Simulation summary

SrCuF4 (Cmc21) / r2SCAN and HSE06 / maximum longitudinal piezoelectric stress coefficient 0.36 C m⁻² / maximum longitudinal piezoelectric strain coefficient 8.2 pC/N / highest shear-mode piezoelectric charge coefficient 21.2 pC/N / magnitude of the piezoelectric charge constant under hydrostatic pressure 1.0 pC/N / maximum longitudinal piezoelectric voltage coefficient g33* 89.9 mV m/N / maximum thickness-mode electromechanical coupling coefficient k_t² 1.6 %
Cs3EuSb2O6 (P-3m1) / HSE06 / computed bandgap energy 2.3 eV
La2Pt4AlSn3 (P-4m2) / r2SCAN / σ_abs/V for a small spherical nanoparticle in water at λ = 400–700 nm 23 μm²/μm³ / σ_abs/V for a small spherical nanoparticle in water at λ = 700–1350 nm 7.7 μm²/μm³
(010) SrLa7 surface (Immm), film thickness 11.4 Å / HSE06 (remark: doubtful: it includes the strain energy of another functional's geometry) / E_surf 0.7 J m⁻²
Mg3Pt4Al (P4/mmm) / r2SCAN / R(450 nm) 55 % / R(550 nm) 56 % / R(633 nm) 62 % / R(650 nm) 63 %
SiO2(001) [I-42d]/cubic GaP(100) junction / r2SCAN+rVV10 with HSE06 band edges / band offset VBM(SiO2) − VBM(GaP) -3.54 eV / band offset CBM(SiO2) − CBM(GaP) 2.08 eV
TaAg2 (Immm) / HSE06 / average Fermi velocity 6.627 10⁵ m/s
AlSc3O6 (R3) / MACE-MPA-0 (machine-learned potential) / lowest ω_opt(Γ) (< 0 if imaginary) 202.7 cm⁻¹